First-principles data

DFT (r2SCAN) gives amorphous Si83Mg17 oxide (remark: a learned potential made the glass) a zero-frequency dielectric constant of 4.65.
DFT (r2SCAN) gives amorphous SiAlON (21.9 at.% Si, 18.6 at.% Al, 35.1 at.% O and 24.4 at.% N) (remark: a learned potential made the glass) a zero-frequency dielectric constant of 7.155.
r2SCAN+rVV10 predicts that amorphous Te-In-Ge (12 at.% In and 11 at.% Ge, balance Te) (remark: a learned potential made the glass) has a zero-frequency dielectric constant of 42.5.
DFT (r2SCAN) gives amorphous zinc gallium silicon tin oxide (Zn₀.₄Ga₀.₂₄Si₀.₂₁Sn₀.₁₅O₁.₄₈) (remark: a learned potential made the glass) a zero-frequency dielectric constant of 10.143.
DFT (r2SCAN) gives amorphous Zr-Nb-O (cation ratio Zr:Nb = 94:6) (remark: a learned potential made the glass) a zero-frequency dielectric constant of 24.567.
DFT (r2SCAN) gives amorphous Al52Si37Zr11 oxide (remark: a learned potential made the glass) a zero-frequency dielectric constant of 8.234.
DFT (r2SCAN) predicts that amorphous Al61B33Si6 oxynitride with 39% N (remark: a learned potential made the glass) has a zero-frequency dielectric constant of 7.553.
DFT (r2SCAN) predicts that amorphous aluminum hafnium barium oxide (Al₀.₆₂Hf₀.₂₆Ba₀.₁₂O₁.₅₇) (remark: a learned potential made the glass) has a zero-frequency dielectric constant of 11.509.
DFT (r2SCAN) predicts that amorphous zinc indium silicon oxide (Zn₀.₅₁In₀.₃₄Si₀.₁₅O₁.₃₂) (remark: a learned potential made the glass) has a zero-frequency dielectric constant of 12.150.
DFT (r2SCAN) gives amorphous SiCaAlON (26.7 at.% Si, 9.8 at.% Ca, 4.5 at.% Al, 37.2 at.% O and 21.8 at.% N) (remark: a learned potential made the glass) a zero-frequency dielectric constant of 8.552.
r2SCAN+rVV10 predicts that amorphous Sb28Se62Te10 (remark: a learned potential made the glass) has a zero-frequency dielectric constant of 27.0.
DFT (r2SCAN) predicts that amorphous ITO (Sn:In = 56:44) (remark: a learned potential made the glass) has a zero-frequency dielectric constant of 15.096.
DFT (r2SCAN) gives a-HfLaZrOxNy (Hf:La:Zr = 69:26:5, O:N = 93:7) (remark: a learned potential made the glass) a zero-frequency dielectric constant of 19.537.
DFT (r2SCAN) predicts that amorphous Si-Mg-O (cation ratio Si:Mg = 81:19) (remark: a learned potential made the glass) has a zero-frequency dielectric constant of 4.809.
DFT (r2SCAN) gives amorphous Zr-Ta-Nb-O (cation ratio Zr:Ta:Nb = 76:13:11) (remark: a learned potential made the glass) a zero-frequency dielectric constant of 21.950.
DFT (r2SCAN) predicts that amorphous Sn67Si20Mg13 oxide (remark: a learned potential made the glass) has a zero-frequency dielectric constant of 11.237.
DFT (r2SCAN) predicts that amorphous Al-Ta-O (cation ratio Al:Ta = 84:16) (remark: a learned potential made the glass) has a zero-frequency dielectric constant of 10.829.
DFT (r2SCAN) gives amorphous aluminum hafnium scandium silicon oxide (Al₀.₅₃Hf₀.₂₁Sc₀.₂Si₀.₀₆O₁.₆₃₅) (remark: a learned potential made the glass) a zero-frequency dielectric constant of 11.927.